DFT results

DFT (LDA) run on tetragonal Zr4GaB in P4/mcc, No. 124 finished: unit-cell volume (Z = 2) = 208.9 Å³
DFT (r2SCAN) run on triclinic RbCoNpN3 in P-1, No. 2 finished: unit-cell volume = 213.7 Å³, number of formula units Z = 2
DFT (r2SCAN) run on trigonal Ta4NbVN6 in P3, No. 143 finished: unit-cell volume = 133.0 Å³, number of atoms in the cell = 12
vdW-DF3-opt2 run on orthorhombic YNiC2 in Amm2, No. 38 finished: unit-cell volume = 96.08 Å³, number of formula units Z = 2, volume per atom = 12.01 Å³
DFT-PBEsol run on monoclinic CsRbO2 in C2/c, No. 15 finished: unit-cell volume = 376.8 Å³, number of atoms in the cell = 16
PET-OMAD-S (machine-learned potential) run on orthorhombic YNb5VSn6 in Cmm2, No. 35 finished: unit-cell volume (Z = 2) = 529.1 Å³
PET-OMAD-S (machine-learned potential) run on tetragonal Sc2As in P4/nmm, No. 129 finished: unit-cell volume (6 atoms) = 115.4 Å³
hybrid DFT (HSE06) run on orthorhombic NaZnGeF7 in Ima2, No. 46 finished: unit-cell volume = 570.4 Å³, number of atoms in the cell = 40
N12 run on monoclinic Cs2KIn2I5 in C2/m, No. 12 finished: unit-cell volume (Z = 2) = 988.5 Å³
DFT (r2SCAN) run on cubic ZrTaAl4 in F-43m, No. 216 finished: unit-cell volume = 396.1 Å³, number of formula units Z = 4, volume per atom = 16.50 Å³
DFT (r2SCAN) run on monoclinic RbSbS2 in C2/c, No. 15 finished: unit-cell volume = 529.3 Å³, number of formula units Z = 4
r2SCAN+U run on orthorhombic TlFe2F7 in Ima2, No. 46 finished: unit-cell volume = 581.2 Å³, number of atoms in the cell = 40